Calculated properties

With SevenNet-l3i5 (machine-learned potential), we obtain for ScAg$_{2}$Si$_{2}$ [I4/mmm] a cell volume V (Z = 2) of 179.1 Å³. With GGA-PBE, we obtain for Co$_{9}$Cu [Amm2] a cell volume (Z = 2) of 219.0 Å³. Calculations on Cu$_{2}$CdSnSe$_{2}$S$_{2}$ [Fmm2] with BLYP yield a volume of the conventional unit cell of 818.6 Å³ and a number of formula units Z of 4. With PBE+D3(BJ), we obtain for AlBAs$_{2}$ [P-4m2] a conventional cell volume (4 atoms) of 71.92 Å³ and a volume per atom of 17.98 Å³. Calculations on PdAuAgIn [P42/mmc] with HSE yield a unit cell volume (8 atoms) of 140.6 Å³ and a volume per atom of 17.57 Å³. With r2SCAN+rVV10, we obtain for Mo$_{3}$S$_{7}$ [P1] a cell volume V of 1601 Å³ and a number of formula units Z of 8. Calculations on Cs$_{2}$SnO$_{2}$ [P-1] with r2SCAN+rVV10 yield a unit cell volume (20 atoms) of 546.4 Å³ and a volume per atom of 27.32 Å³. With SG4, we obtain for CsRbLi$_{2}$Te$_{2}$ [P4mm] a cell volume of 197.6 Å³ and a number of formula units Z of 1. Calculations on La$_{2}$MgGeO$_{6}$ [Fm-3m] with r²SCAN yield a volume of the unit cell of 462.8 Å³ and a number of formula units Z of 4. Calculations on Fe$_{3}$Pt$_{5}$CoNi [Pm] with r²SCAN yield a unit-cell volume of 136.8 Å³, a number of formula units Z of 1 and a volume per atom of 13.68 Å³. With optB88-vdW, we obtain for niobium a cell volume V of 36.11 Å³ and a number of atoms in the cell of 2. With r2SCAN+rVV10, we obtain for GeAs4STe6 [P-3m1] a unit cell volume (Z = 1) of 321.5 Å³ and a volume per atom of 26.79 Å³. Calculations on Cs$_{5}$HBr$_{4}$ [I4/mmm] with PET-OMat-S (machine-learned potential) yield a volume of the conventional unit cell of 966.6 Å³, a number of atoms in the cell of 20 and a volume per atom of 48.33 Å³. With r2SCAN+rVV10, we obtain for Mg$_{2}$PtAg [Fm-3m] a volume of the conventional unit cell of 261.9 Å³, a number of atoms in the cell of 16 and a volume per atom of 16.37 Å³. With GGA-PBEsol, we obtain for ScTi2Ga4 [I4/mmm] a volume of the conventional unit cell (14 atoms) of 229.5 Å³. Calculations on TiTaNbAl9 [Cm] with SevenNet-0 (machine-learned potential) yield a unit cell volume (Z = 2) of 383.6 Å³ and a volume per atom of 15.99 Å³. Calculations on strontium pyroantimonate weberite with r²SCAN yield a cell volume V of 600.2 Å³ and a number of formula units Z of 4. With LDA, we obtain for TiCoNiCu [Pmmm] a conventional cell volume (4 atoms) of 44.40 Å³ and a volume per atom of 11.10 Å³. Calculations on CsLiAl$_{2}$Te$_{2}$Se$_{2}$ [C2/m] with r2SCAN+rVV10 yield a conventional cell volume of 998.7 Å³ and a number of formula units Z of 4. With r2SCAN+rVV10, we obtain for CsB$_{2}$C$_{4}$N [C2/c] a volume of the unit cell (Z = 8) of 931.2 Å³ and a volume per atom of 14.55 Å³. Calculations on Tc$_{3}$O$_{8}$F$_{5}$ [P-1] with r2SCAN+rVV10 yield a unit-cell volume (32 atoms) of 409.9 Å³. Calculations on TaW$_{6}$Ru [P4/mmm] with HSE12s yield a unit cell volume of 125.6 Å³ and a number of formula units Z of 1. With r²SCAN, we obtain for CuAlO2 [P63/mmc] a volume of the unit cell (16 atoms) of 158.4 Å³. With r²SCAN, we obtain for aluminum arsenate [C222$_{1}$] a unit cell volume of 363.8 Å³ and a number of formula units Z of 4. With vdW-DF-cx, we obtain for BiSbSSe2 [Pm] a conventional cell volume of 265.0 Å³ and a number of atoms in the cell of 10. Calculations on cinnabar-type mercury selenide [P3$_{2}$21] with r2SCAN+D3(BJ) yield a cell volume of 158.6 Å³ and a number of atoms in the cell of 6. With GGA-PBEsol, we obtain for γ-tellurium dioxide a volume of the unit cell (Z = 4) of 181.7 Å³. Calculations on Ba4CuN3 [P-6m2] with r²SCAN yield a conventional cell volume (8 atoms) of 215.4 Å³. Calculations on Sr$_{4}$Ca$_{4}$SnGe$_{3}$ [Pm] with PET-OMat-S (machine-learned potential) yield a unit-cell volume of 385.2 Å³, a number of formula units Z of 1 and a volume per atom of 32.10 Å³. Calculations on Sc$_{2}$RhGa$_{3}$ [P6$_{3}$/mmc] with PET-OMat-S (machine-learned potential) yield a conventional cell volume of 204.0 Å³ and a number of atoms in the cell of 12. Calculations on sodium manganese trifluoride [Pnma] with B3LYP yield a unit cell volume of 260.0 Å³ and a number of formula units Z of 4. With GGA-PBE, we obtain for Ga$_{2}$GeSiO$_{7}$ [Cm] a volume of the conventional unit cell of 252.4 Å³ and a number of atoms in the cell of 22.